Formula & Space group & Theory & Plasmonic quality −ε1/ε2 at 633 nm & Sunlight absorbed by an opaque piece [%] & Daylight through a 10 nm film [%] & Width of hyperbolic range [eV] & Mean interband ε2 from 800 to 2500 nm \\
\hline
La2Pd5Si & I4mm, #107 & r2SCAN & 0.23 & 44 & 33 & 0.00 & 47 \\